DFT results

- C20H12Cl2N4O4 (space group Cc, monoclinic): HSE06+D3(BJ) (remark: doubtful: the cell isn't fully relaxed) mean atomic volume 10.8 A^3/atom
- Ti4InSnN2 (titanium indium tin nitride) (space group P-6m2, hexagonal): r²SCAN formation enthalpy -1.18 eV/atom
- YInV2O8 (yttrium indium vanadium oxide) (space group I-4m2, tetragonal): r²SCAN mean Bader charge on yttrium atoms 2.30 e, mean Bader charge on indium atoms 2.11 e, mean Bader charge on vanadium atoms 2.27 e, mean Bader charge on oxygen atoms -1.12 e
- BeAg2SnSe4 (beryllium silver tin selenide) (space group I-4, tetragonal): r²SCAN+D3(BJ) mean atomic volume 24.1 A^3/atom